First-principles data

According to HSE06+BSE, osmium(VIII) oxide (OsO4) (I-42m, #121) (at 6 GPa) has an energy of the lowest bright exciton of 3.394 eV.
At the r2SCAN level, Y4RuSe3 (Cmmm) shows an interband ε2 (3 eV) of 7.6 and an interband ε2 (5 eV) of 9.5.
At the r2SCAN level, HfTi3Si4O16 (P-4m2, #115) shows a net magnetic moment of 0.0 μB per atom.
According to PBEsol, NiAg (Pmma, #51) (spins ferromagnetic) has a net magnetic moment of 0.1 μB per atom.
According to r²SCAN+rVV10, RbSeS2 (P1) has an energy above hull of 61 meV/atom, a cohesive energy of 3.00 eV/atom and a density of 3.20 g/cm³.
At the r2SCAN level, manganese(II) telluride (MnTe) (F-43m, #216) shows a net magnetic moment of 2.5 μB per atom.
According to r²SCAN+rVV10, the (10-10) surface of NiIn6Bi2 (P-62m) (6.9 Å film) (remark: doubtful) has a density of states within about 0.2 eV of the Fermi level of 0.418 states/eV per atom.
According to r2SCAN, SrZnSi (P-6m2, #187) (on the lattice of LaZnSi) has an elastic constant C13 of 36.10 GPa, an elastic constant C33 of 102.0 GPa, an elastic constant C44 of 41.65 GPa, a Poisson's ratio (Hill average) of 0.215, a longitudinal speed of sound in a polycrystal of 5.450 km/s and a transverse speed of sound in a polycrystal of 3.284 km/s.
At the PBEsol level, V_Y (q = 0) in Y2Co3AlGe4 (P-4m2, #115) (30-atom cell) shows a mean outward shift of the defect site's first shell of neighbours of -0.014 Å and a largest shift of a host atom of 0.052 Å.
At the r2SCAN level, IrPtGeSi (Pmn21, #31) shows a formation energy of -0.6 eV per atom.
According to r2SCAN, Pd2MnIn (Fm-3m) has a formation energy of -0.6 eV per atom.
According to r2SCAN, Ba2CuGa7 (P-4m2, #115) has a colour CIELAB (L*) of 81, a colour CIELAB (a*) of 1, a colour CIELAB (b*) of 2 and a colour CIELAB (C*) of 2.
According to r2SCAN, AgSeO4 (C2/c, #15) (at 300 K) has a frequency below which heat is carried in 100 nm grains (50%) of 47 cm-1 and a frequency below which heat is carried in 100 nm grains (90%) of 181 cm-1.
At the r2SCAN level, Sc12MgNi6 (Im-3, #204) shows a formation energy of -0.3 eV per atom.
According to r2SCAN, Ba7Sr5 (C2/m, #12) has an elastic constant (C11) of 12.9 GPa, an elastic constant (C12) of 7.7 GPa, an elastic constant (C13) of 7.8 GPa, an elastic constant (C22) of 20.3 GPa, an elastic constant (C23) of 0.1 GPa and an elastic constant (C33) of 20.0 GPa.
At the r2SCAN level, Ag3AmSe3 (R-3, #148) shows a nearest neighbours (Ag–Se) of 2.65 Å and a nearest neighbours (Am–Se) of 2.95 Å.